Calculated properties

Task: estimate the r²SCAN+rVV10 result for tetragonal ZrO<sub>2</sub>(101) deposited on orthorhombic Ag<sub>2</sub>GeS<sub>3</sub>(100).
Answer: work of interfacial separation 0.40 J/m2, shortest distance across the interface 2.42 Å and interface dipole barrier 0.39 eV

Task: estimate the r²SCAN+rVV10 result for P63/mmc Mg(10-10) on Pbcn W2C(010).
Answer: work of interfacial separation 3.24 J/m2 and shortest distance across the interface 2.09 Å

Task: estimate the r²SCAN+rVV10 result for tetragonal AlGaAs<sub>2</sub>(112) [zincblende (110)] deposited on cubic CdTe(110).
Answer: work of interfacial separation 0.435 J/m2, shortest distance across the interface 2.54 Å and interface dipole barrier 0.208 eV

Task: estimate the r²SCAN+rVV10 result for cubic Li<sub>2</sub>O(111) deposited on orthorhombic RbO(013).
Answer: work of interfacial separation 0.124 J/m2, shortest distance across the interface 2.83 Å and interface dipole barrier 0.248 eV

Task: estimate the r²SCAN+rVV10 result for cubic YRh<sub>2</sub>(110) deposited on cubic K(110).
Answer: work of interfacial separation 1.18 J/m2, shortest distance across the interface 3.31 Å and ΔΦ (YRh<sub>2</sub> relative to K) 1.80 eV

Q: What does r²SCAN+rVV10 give for cubic Na<sub>2</sub>O(111) deposited on tetragonal CdSiAs<sub>2</sub>(110)?
A: The work of interfacial separation is 0.538 J/m2, the shortest distance across the interface is 1.82 Å and the interface dipole barrier is -2.11 eV.

Task: estimate the r²SCAN+rVV10 result for Pm-3m VRh3(100) on Pna21 MgGeN2(010) (remark: this method failed a lab check: work of separation).
Answer: work of interfacial separation 3.61 J/m2

Q: What does r²SCAN+rVV10 give for CuPd(110) bonded to PbWO<sub>4</sub>(101) (scheelite structure) (remark: this method failed a lab check: a work of adhesion's change between two substrates)?
A: The work of separation (WoS) is 0.80 J/m2, the work of adhesion (limited to the metal's work of cohesion) is 0.80 J/m2 and the contact angle (CA) is 126 deg.

Task: estimate the r²SCAN+rVV10 result for orthorhombic ZrO<sub>2</sub>(100) deposited on rhombohedral GeSb<sub>2</sub>Te<sub>4</sub>(0001).
Answer: work of interfacial separation 0.34 J/m2, shortest distance across the interface 3.08 Å and interface dipole barrier 0.66 eV

Task: estimate the r²SCAN+rVV10 result for tetragonal FeGa<sub>3</sub>(001) deposited on cubic NbFeSb(100).
Answer: work of interfacial separation 2.84 J/m2, shortest distance across the interface 2.30 Å and interface dipole barrier 0.58 eV

Task: estimate the r²SCAN+rVV10 result for Al<sub>3</sub>Sc(111) bonded to Al-terminated Nb<sub>2</sub>AlC(0001) (211 MAX structure).
Answer: work of separation (WoS) 2.59 J/m2, work of adhesion (limited to the metal's work of cohesion) 2.59 J/m2, contact angle (CA) 43.6 deg and interface distance d<sub>int</sub> 2.40 Å

Q: What does r²SCAN+rVV10 give for Re(0001) bonded to TaC(110) (rock salt structure)?
A: The work of separation (WoS) is 5.80 J/m2, the work of adhesion (limited to the metal's work of cohesion) is 5.80 J/m2, the contact angle (CA) is 36.0 deg and the interface distance d<sub>int</sub> is 2.07 Å.

Task: estimate the r²SCAN+rVV10 result for tetragonal AgAlSe<sub>2</sub>(101) deposited on cubic FeSi(100).
Answer: work of interfacial separation 1.52 J/m2, shortest distance across the interface 2.35 Å and interface dipole barrier 0.928 eV

Task: estimate the r²SCAN+rVV10 result for orthorhombic BaSiO<sub>3</sub>(001) deposited on rhombohedral Sb<sub>2</sub>Te<sub>3</sub>(0001).
Answer: work of interfacial separation 0.275 J/m2, shortest distance across the interface 3.03 Å and interface dipole barrier -0.320 eV

Task: estimate the r²SCAN+rVV10 result for Fe(110) bonded to KCl(110) (rock salt structure) (remark: this method failed a lab check: a work of adhesion's change between two substrates).
Answer: work of separation (WoS) 0.60 J/m2, work of adhesion (limited to the metal's work of cohesion) 0.60 J/m2 and contact angle (CA) 142 deg

Q: What does r²SCAN+rVV10 give for rhombohedral Ba<sub>3</sub>V<sub>2</sub>O<sub>8</sub>(0001) deposited on cubic Cu<sub>2</sub>O(111)?
A: The work of interfacial separation is 1.02 J/m2, the shortest distance across the interface is 1.86 Å and the interface dipole barrier is -2.60 eV.